Computed values

When SrIrPt (Imma) is calculated with r²SCAN, the permittivity at 633 nm (ε1) is -13 and the permittivity at 633 nm (ε2) is 23.
We ran HSE06 on a C interstitial (C_i) in glassy O60Y40 (remark: this method failed its lab check; a learned potential made the glass; often metastable) and found that its standard deviation over sites of the transition level above valence band (+1/0) is 0.20 eV.
When IrSe2 (Pnma) is calculated with r²SCAN+SOC, the valence spin splitting is 0.00 meV, the valence spin splitting coefficient α is 0.00 eV Å, the conduction spin splitting is 0.00 meV and the conduction spin splitting coefficient α is 0.00 eV Å.
When Al2Si2O5(OH)4 (P1) is calculated with HSE06, the theoretical least direct gap is 7.17 eV and the theoretical band gap with spin-orbit coupling is 7.07 eV.
We ran r²SCAN+rVV10 on BaAlSbSe4 (P21/m) and found that its energy above hull is 97 meV/atom, its cohesive energy is 3.93 eV/atom, its density is 4.84 g/cm³ and its formation energy with spin-orbit coupling is -1.130 eV/atom.
We ran r²SCAN+U shifted to the HSE06 gap on perovskite neodymium chromite and found that its refractive index at long wavelengths is 2.14, its electronic permittivity is 4.58, its refractive index at 589 nm is 2.19, its birefringence at long wavelengths is 0.023, its birefringence at 589 nm is 0.025 and its Abbe number is 36.
We ran r²SCAN on the CoGa3–6H-SiC(000-1) interface and found that its interface energy is 1.65 J/m².
We ran DD-RSH-CAM on a H interstitial (H_i) in InSbS (C2/m) and found that its transition level above valence band (+1/-1) is 1.09 eV.
We ran r²SCAN on NaLi3TiS4 (P-43m) and found that its formation energy is -1.50 eV/atom.
When Pt3SnBi2 (Cmcm) is calculated with r²SCAN, the electrons per atom (filled shells, Bi 6s) is 1.9, the band centre from the Fermi level (filled shells, Bi 6s) is -11.13 eV, the electrons per atom (filled shells, Bi 6p) is 3.0 and the band centre from the Fermi level (filled shells, Bi 6p) is -3.78 eV.
When Ca3LaFe4C4 (I4mm) is calculated with r²SCAN+SOC, the theoretical band gap is 0.00 eV.
When TlBaVO4 (Pnma) is calculated with r²SCAN, the bulk modulus is 53 GPa.
When NaCuZrSeS2 (Cmcm) is calculated with r²SCAN, the formation energy is -1.35 eV/atom.
When Sr2IrO5 (Pnma) is calculated with HSE06, the theoretical least direct gap is 1.98 eV.
We ran HSE06+SOC on RhSiTe (P21/c) and found that its undoped carriers of each sign (600 K) is 7.8e+15 per cm³ and its undoped carriers of each sign (900 K) is 4.5e+17 per cm³.
We ran r²SCAN+U on Fe3(PO4)2·4H2O (P21/c) and found that its mean Bader charge (Fe) is 1.54 e, its mean Bader charge (H) is 0.64 e, its mean Bader charge (P) is 3.87 e and its mean Bader charge (O) is -1.46 e.